DFT results

* intermetallic CoPtNi in P3m1: PW91 (remark: another spin order may be lower) total magnetic moment per formula unit 2.79 μB
* intermetallic Sr3Zn2Ga in C2/c: r²SCAN total magnetic moment per formula unit 0.00 μB
* AgSbO3 in F-43m: r²SCAN total magnetic moment per formula unit 0.00 μB
* LaRuGaGe2 in Imm2: r²SCAN total magnetic moment per formula unit 0.00 μB
* indium selenide InSe in P42/m: r2SCAN+rVV10 total magnetic moment per formula unit 0.00 μB
* LiNO3 in R-3c: r²SCAN total magnetic moment per formula unit 0.00 μB
* CrP2Se6 in R3: r2SCAN+rVV10 total magnetic moment per formula unit 2.00 μB
* intermetallic Mn5Co in Cmmm: r²SCAN total magnetic moment per formula unit 0.00 μB
* Mn2Ge3O8 in C2/m: r²SCAN total magnetic moment per formula unit 0.00 μB
* Li2FeP2S6 in P312: GGA-PBE (remark: another spin order may be lower) total magnetic moment per formula unit 4.00 μB
* K2NaIF2 in Pnma: r²SCAN total magnetic moment per formula unit 0.00 μB
* MoReTe4 in P-6m2: r2SCAN+rVV10 (remark: another spin order may be lower) total magnetic moment per formula unit 0.97 μB
* TiVWFe9 in R3m: MS-B86bl (remark: doubtful; another spin order may be lower) total magnetic moment per formula unit 8.16 μB
* Sc3C2Cl in C2/m: r2SCAN+rVV10 total magnetic moment per formula unit 0.00 μB
* intermetallic HfCo3Be2 in P6/mmm: GGA-PBE total magnetic moment per formula unit 1.28 μB
* H4NiO2Cl2 in C2/m: HSEsol (remark: other calculations of this phase find no net moment) total magnetic moment per formula unit 2.00 μB
* cesium sodium vanadium sulfide Cs2NaVS4 in Fddd: r2SCAN+rVV10 total magnetic moment per formula unit 0.00 μB
* LaVSn3 in P63/mmc: r²SCAN total magnetic moment per formula unit 0.00 μB
* Li2NbN2F in P-3m1: r²SCAN total magnetic moment per formula unit 0.00 μB
* LiAgY2S4 in R-3m: r²SCAN total magnetic moment per formula unit 0.00 μB
* indium copper vanadium sulfide In2CuVS4 in Amm2: LDA (remark: another spin order may be lower) total magnetic moment per formula unit 1.75 μB
* Zr7Zn in P-6m2: GGA-PBEsol total magnetic moment per formula unit 0.00 μB
* Cr2FeAl in Pmmm: GGA-PBEsol (remark: doubtful; another spin order may be lower) total magnetic moment per formula unit 0.92 μB
* (NF3)(CF4) in Pc: HSE06+D3 total magnetic moment per formula unit 0.00 μB
* gamma′-Fe4N in Pm-3m: HSEsol total magnetic moment per formula unit 11.3 μB
* Re4MnIr5 in Pmma: r²SCAN total magnetic moment per formula unit 0.00 μB
* cobalt magnesium titanium oxide CoMgTi4O8 in F-43m: HSE03 (remark: doubtful; another spin order may be lower) total magnetic moment per formula unit 1.00 μB
* NaUN2 in P63/mmc: r²SCAN total magnetic moment per formula unit 0.00 μB
* CuMoTeO6 in P21212: r2SCAN+rVV10 total magnetic moment per formula unit 1.00 μB
* zirconium sulfide Zr5S8 in R-3m: r²SCAN total magnetic moment per formula unit 0.00 μB
* zirconium manganese ruthenium silicide Zr2MnRu5Si2 in P4/mbm: r²SCAN total magnetic moment per formula unit 0.00 μB
* Zr3CrSi4C8 in P1: r²SCAN (remark: another spin order may be lower) total magnetic moment per formula unit 1.78 μB